Computed values

1. Li3ScO3 (No. 167): r²SCAN magnetization M 0.00 μ_B/atom
2. Gd3CuAl5 (No. 189): r²SCAN (remark: the magnetic order is undecided) magnetization M 0.00 μ_B/atom
3. Li2CaAu4 (I4/mmm): r²SCAN magnetization M 0.00 μ_B/atom
4. BaZnOSe (No. 186): r²SCAN magnetization M 0.00 μ_B/atom
5. FeWN2 (No. 194): r²SCAN magnetization M 1.00 μ_B/atom
6. lautite (CuAsS): r2SCAN+rVV10 magnetization M 0.00 μ_B/atom
7. sylvanite AgAuTe4: PBE magnetization M 0.00 μ_B/atom
8. P3NF6 (No. 176): r2SCAN+D4 magnetization M 0.00 μ_B/atom
9. C3N (No. 12): r2SCAN+rVV10 magnetization M 0.00 μ_B/atom
10. ThNi2Al (No. 166): r²SCAN magnetization M 0.00 μ_B/atom
11. PtCrO4 (No. 10): r²SCAN magnetization M 0.33 μ_B/atom
12. BaNiSn3 (I4mm): r²SCAN magnetization M 0.00 μ_B/atom